Computed values

compound, space group, system, theory, remark, result
CrWN2, Cm, "neutral N interstitial, 32-atom cell, from the pure elements", GGA-PBEsol, -, defect formation energy 2.5 eV
Li2PaWO6, "P-1, triclinic", -, r²SCAN, -, vibrational free energy (50 K) 61 meV/atom; vibrational free energy (100 K) 60 meV/atom; vibrational free energy (200 K) 50 meV/atom; vibrational free energy (298 K) 33 meV/atom; vibrational free energy (600 K) -57 meV/atom; vibrational free energy (1000 K) -232 meV/atom
NH4AlF4 (ammonium tetrafluoroaluminate), "P4_2/mbc, tetragonal", -, r²SCAN+rVV10, -, mean electron mass 0.54 electron masses
Nb3S5, "P1, triclinic", -, HSE06 with spin–orbit coupling, -, "undoped conductivity over relaxation time (third, 300 K) 2.4 ×10¹⁸ per Ω m s; undoped conductivity over relaxation time (third, 600 K) 4.2 ×10¹⁸ per Ω m s; undoped conductivity over relaxation time (third, 900 K) 5.9 ×10¹⁸ per Ω m s"
Cu2Al2Te3Se, "C2, monoclinic", -, r²SCAN with spin–orbit coupling, -, undoped Seebeck coefficient (900 K) -400 μV/K
Ba7PSe5, "Cmcm, orthorhombic", -, r²SCAN+rVV10, -, volume 37 Å³ per atom
MnP2O6 (manganese(II) metaphosphate), "C2/c, monoclinic", temperature: 600 K, r²SCAN+U, -, median free path (heat carriers) 2.0 nm; median speed (heat carriers) 2.9 km/s; median lifetime (heat carriers) 0.61 ps
Y2PdAuAl4, Amm2, "(010) surface, 10.9 Å film", GGA-PBEsol, -, calculated band gap 0.0 eV
K2CuP2O7, "P-42_1m, tetragonal", -, r²SCAN+U, -, Neel temperature 12 K; mean field temperature 30 K; Curie Weiss temperature -30 K; magnon bandwidth 15 meV; fastest magnon speed 9.4 km/s
rocksalt lead monoselenide, "Fm-3m, cubic", "(210) facet, outermost layer PbSe, subsurface PbSe", r²SCAN+rVV10, -, surface energy 0.5 J/m²
V4InGeN2, P-6m2, -, r²SCAN, -, bulk modulus 134 GPa
TaW, Fd-3m, "neutral Ta vacancy, Ta-rich", r²SCAN, -, unrelaxed formation energy 3.95 eV; change of net moment 0.0 μB
C15H12BF4N3O, "P-1, triclinic", -, r²SCAN+rVV10, -, energy above hull 229 meV/atom; cohesive energy 5.24 eV/atom; density 1.71 g/cm³
Ba(110) coating on TiC(110), -, -, r²SCAN+rVV10, -, spacing 2.24 Å
IrNi, "P4/mmm, tetragonal", -, PET-OMAD-S (machine-learned potential), -, bulk modulus 282 GPa
Sr3Sc2O6, "I4/mmm, tetragonal", "Sr self-interstitial, at the chemical potential limit most favorable to the defect", r²SCAN with HSE06 band edges, further charges may be stable, formation energy with Fermi level in mid gap -0.31 eV